Calculated properties

Compound  Space group  Method  Result
ScIrGa₅  P4/mmm, no. 123  r²SCAN  closest Ir–Ga contact distance 2.52 Å; minimum Ga–Ga interatomic distance 2.73 Å; closest Sc–Ga contact distance 2.88 Å
C₄H₁₀CuN₁₂  P2₁/c, no. 14  r2SCAN+rVV10  closest N–H contact distance 1.03 Å; closest C–H contact distance 1.09 Å; minimum N–N interatomic distance 1.30 Å; closest C–N contact distance 1.33 Å; closest Cu–N contact distance 1.93 Å
K3BiNp2Se6  C2/m  r2SCAN+rVV10  closest Np–Se contact distance 2.95 Å; closest Bi–Se contact distance 2.96 Å; closest K–Se contact distance 3.28 Å
CaNi₄Ir₂  I4/mmm, no. 139  r²SCAN  minimum Ni–Ni interatomic distance 2.38 Å; minimum Ir–Ir interatomic distance 2.53 Å; closest Ca–Ni contact distance 2.68 Å
Rb2SrMgH6  Fm-3m  r²SCAN  closest Mg–H contact distance 2.01 Å; closest Sr–H contact distance 2.41 Å; closest Rb–H contact distance 3.13 Å
BaCoPuO5  C2/c  r2SCAN+U  closest Co–O contact distance 1.96 Å; closest Pu–O contact distance 2.03 Å; closest Ba–O contact distance 2.60 Å
MoO₂(NO₃)₂  P2₁/c, no. 14  r2SCAN+rVV10  closest N–O contact distance 1.18 Å; closest Mo–O contact distance 1.67 Å
LaRhIr₂B₂  Cmmm, no. 65  r²SCAN  closest Ir–B contact distance 2.23 Å; closest Rh–B contact distance 2.24 Å; minimum La–La interatomic distance 3.11 Å
HfNiIrPt  Pmmm, no. 47  r²SCAN  closest Hf–Ir contact distance 2.72 Å; closest Ni–Pt contact distance 2.72 Å
Li₂SnN₂  P-3m1, no. 164  r²SCAN  closest Li–N contact distance 2.06 Å; closest Sn–N contact distance 2.25 Å
CaLaTeSe  R3m, no. 160  r2SCAN+rVV10  closest Ca–Se contact distance 2.96 Å; closest La–Se contact distance 3.07 Å; closest Ca–Te contact distance 3.14 Å
K₄GaCl₅  I4/m, no. 87  r2SCAN+rVV10  closest Ga–Cl contact distance 3.04 Å; closest K–Cl contact distance 3.08 Å
Rb₄HgAs₂  R-3m, no. 166  r2SCAN+rVV10  closest Hg–As contact distance 2.48 Å; closest Rb–As contact distance 3.41 Å
GdYO2Te  I4mm  r²SCAN  closest Y–O contact distance 2.24 Å; closest Gd–O contact distance 2.27 Å; closest Gd–Te contact distance 3.45 Å
Zr2Ta2Rh  I4/mmm  r²SCAN  minimum Ta–Ta interatomic distance 2.80 Å; closest Zr–Rh contact distance 2.86 Å
C₈H₈Cd₂N₁₆  P2₁/c, no. 14  r2SCAN+rVV10  closest N–H contact distance 1.01 Å; closest C–H contact distance 1.08 Å; minimum N–N interatomic distance 1.27 Å; closest C–N contact distance 1.32 Å; closest Cd–N contact distance 2.30 Å
MgAgAl₃  P-1, no. 2  r²SCAN  minimum Al–Al interatomic distance 2.62 Å; minimum Ag–Ag interatomic distance 2.67 Å; closest Ag–Al contact distance 2.67 Å; closest Mg–Al contact distance 2.97 Å
CaNiPu₂N₄  Cmcm, no. 63  r²SCAN  closest Ni–N contact distance 1.90 Å; closest Pu–N contact distance 2.25 Å; closest Ca–N contact distance 2.52 Å
Mg₃₀NiAlO₃₂  P4/mmm, no. 123  r2SCAN+U  closest Al–O contact distance 1.96 Å; closest Mg–O contact distance 1.96 Å; closest Ni–O contact distance 2.14 Å
Li2RhGa  F-43m  r²SCAN  closest Li–Ga contact distance 2.57 Å; minimum Li–Li interatomic distance 2.57 Å; closest Li–Rh contact distance 2.57 Å
LiTlPu2S4  Cmcm  r²SCAN  closest Li–S contact distance 2.37 Å; closest Pu–S contact distance 2.77 Å; closest Tl–S contact distance 3.18 Å
MgPdZn₂Ga  Cmcm, no. 63  r²SCAN  closest Pd–Ga contact distance 2.47 Å; minimum Zn–Zn interatomic distance 2.55 Å; closest Mg–Pd contact distance 2.70 Å
Ti₅Rh₄Ir  P4/mmm, no. 123  r²SCAN  closest Ti–Rh contact distance 2.64 Å; closest Ti–Ir contact distance 2.70 Å
KNaTl₂Cl₈  I-4, no. 82  r2SCAN+rVV10  closest Tl–Cl contact distance 2.46 Å; closest Na–Cl contact distance 2.94 Å; closest K–Cl contact distance 3.07 Å